Calculated properties

Compound  Space group  System  Method  ΔE_f [eV atom⁻¹]
Heusler ZrPd2Al  Fm-3m  -  GGA-PBEsol  -0.82
monoclinic calcium iron germanide CaFe₂Ge₂  No. 12  -  r2SCAN meta-GGA  -0.30
ZrRuSb  P-62m  no spin  r2SCAN meta-GGA  -0.63
cubic cesium hexaiodozirconate (Cs₂ZrI₆)  No. 225  -  GGA-PBE  -1.28